{"compound": "monoclinic Cl2NbS2", "space_group": "C2/m, No. 12", "method": "r²SCAN+rVV10 and r²SCAN", "αe": 1.09, "polaron binding energy for electrons [meV]": 37, "electron polaron effective mass [m_e]": 2.7, "hole polaron coupling constant (Froehlich alpha)": 1.31, "stabilisation energy of the hole polaron [meV]": 45, "hole-polaron mass m_pol [m_e]": 3.2}
{"compound": "monoclinic C4H14Br2N2NiO6", "space_group": "P2_1/c, No. 14", "method": "r²SCAN+U+rVV10", "C46 [GPa]": 0.0}
{"compound": "Tl2BrCl", "space_group": "Fm-3m", "method": "r²SCAN+rVV10", "E_above_hull [meV/atom]": 6, "cohesive energy (E_coh) [eV per atom]": 2.95, "density ρ [g/cm^3]": 7.49, "spin-orbit-corrected formation energy per atom [eV per atom]": -0.991}
{"compound": "tetragonal GaPt9Zn2", "space_group": "P4/mmm, No. 123", "method": "r2SCAN", "perceptual lightness L*": 84, "CIELAB a*": -6, "b*": 1, "CIELAB chroma C*": 6}
{"compound": "orthorhombic LaNO4", "space_group": "Pcca, No. 54", "method": "r²SCAN+rVV10", "a-axis hole mass mh,a [m_e]": 2.3, "hole effective mass along the b axis [m_e]": 2.4, "c-axis hole effective mass [m_e]": 14}
{"compound": "brannerite-type O6V2Zn", "system": "zinc self-interstitial", "method": "r²SCAN with HSE06 band edges", "remark": "further charges may be stable", "(+/2+) CTL above the VBM [eV]": 2.51, "(+/2+) CTL below the CBM [eV]": 1.30}
{"compound": "Ta2NiS4", "space_group": "P-3m1", "method": "r²SCAN+rVV10", "electric field gradient (EFG) Vzz at nickel nuclei [×10²¹ V/m²]": 2.51, "η of the EFG at Ni": 0.39, "size of the Ni NMR quadrupolar coupling CQ [MHz]": 9.81, "frequency of the uppermost Ni NQR line [MHz]": 5.03, "electric field gradient (EFG) Vzz at tantalum nuclei [×10²¹ V/m²]": -3.51, "η of the EFG at Ta": 0.53}
{"compound": "Mg2RhB6", "space_group": "Pbam", "method": "r2SCAN", "ρλ along the worst axis [×10⁻¹⁶ Ω m²]": 125}
{"compound": "monoclinic MnSc2Se4", "space_group": "C2/m, No. 12", "method": "r2SCAN", "theoretical energy band gap [eV]": 1.03}
{"compound": "triclinic Ag11Ge6Hg6S24Sb", "space_group": "P1, No. 1", "method": "r²SCANh", "theoretical energy band gap [eV]": 1.30}
{"compound": "Fm-3m Ca(100) on Pm-3m CsPbBr3(100)", "method": "r²SCAN+rVV10", "remark": "this method failed a lab check: work of separation", "interface separation energy [J m⁻²]": 2.48}
{"compound": "Nb18Sb11Te31", "space_group": "P3m1", "method": "r²SCAN+rVV10", "remark": "the magnetic order is undecided", "largest local moment [μ_B]": 0.96, "saturation magnetic polarisation Js [T]": 0.09, "unsigned degree of spin polarisation at EF [%]": 28, "magnetic energy difference ΔE = E_other − EFM (lowest-energy other order) [meV per magnetic atom]": 2}
{"compound": "trigonal Cu3Pt2Sc4", "space_group": "P-3m1, No. 164", "method": "r2SCAN", "imaginary part of the dielectric constant due to interband transitions at 0.5 eV": 80, "imaginary part of the dielectric constant due to interband transitions at 0.75 eV": 62, "imaginary part of the dielectric constant due to interband transitions at 1 eV": 48, "imaginary part of the dielectric constant due to interband transitions at 1.25 eV": 30, "imaginary part of the dielectric constant due to interband transitions at 1.5 eV": 19, "imaginary part of the dielectric constant due to interband transitions at 2 eV": 12}
{"compound": "rhombohedral Cu6Ge", "space_group": "R-3m, No. 166", "method": "r2SCAN", "volume per atom [Å^3/atom]": 12.0}
{"compound": "rhombohedral O3TiV", "space_group": "R-3, No. 148", "method": "r²SCAN+U", "me* in the ab plane [m_e]": 6.7, "me*[001] [m_e]": 8.4}
{"compound": "Sc8SiSe4S3", "space_group": "R-3m", "method": "r2SCAN", "theoretical energy band gap [eV]": 0.00}